Within DFT (r2SCAN), inverse perovskite Sc3AlC is found to have a cell volume V of 91.25 Å³ and a number of formula units Z of 1. Within HISS, WAl5 (R32) is found to have a cell volume V (hexagonal axes) of 270.5 Å³, a number of atoms in the cell of 18 and a volume per atom of 15.03 Å³.